{"formula": "ThSi2-type YSi2", "xc": "DFT (LDA)", "density of states N(E) averaged over approximately EF ± 0.4 eV [states/eV per atom]": 0.445}
{"formula": "TaNb3V4Al4", "sg": "Pmm2", "xc": "DFT (LDA)", "density of states N(E) averaged over approximately EF ± 0.4 eV [states/eV per atom]": 0.898}